First-principles data

Calculations on CaGe2PtSi (I4mm) with GGA-PBEsol yield a lowest optical phonon at the zone centre (negative if imaginary) of 102.8 cm⁻¹.
With HISS, we obtain for CuNiRuTa (Pmmm) (-1.6% biaxial strain in the (001) plane) a lowest optical phonon at the zone centre (negative if imaginary) of 123.2 cm⁻¹.